We ran r2SCAN+rVV10 on NaLiBiSb (P212121) and found that its net moment is 0.00 μB/atom. We ran DFT (r2SCAN) on B2 CoGa (Pm3̄m) and found that its electron-phonon coupling constant λ is 0.113 and its electrons' mean free path at 300 K is 36.33 nm. We ran PBE+D3(BJ) on SrGaSnH (P3m1) (+1.6% isotropic strain within the (0001) plane) and found that its calculated band gap is 0.32 eV. When LaCuSb₂ (P4/nmm) (treated as non-magnetic) is calculated with DFT (r2SCAN), the volume is 25.1 Å³/atom. We ran r2SCAN+D4 on Ti₂Te₃ (R3m) and found that its energy of formation is -0.81 eV/atom. When InAl₂As₃ (Imm2) (keeping the GaAl₂As₃ lattice) is calculated with DFT-PBEsol, the mean distance to the nearest neighbour is 2.426 Å and the mean distance from the In site to its 4 nearest neighbours is 2.567 Å. We ran DFT-PBEsol on Ti₃NbC₄ (Pm3̄m) and found that its calculated band gap is 0.00 eV. When defect chalcopyrite ZnIn₂Se₄ is calculated with PET-OMAD-S (machine-learned potential), the shear modulus (Hill average) is 17.89 GPa, the Young's modulus (Hill average) is 45.46 GPa, the elastic constant C11 is 46.31 GPa, the elastic constant C12 is 27.44 GPa, the elastic constant C13 is 25.34 GPa and the elastic constant C33 is 48.12 GPa.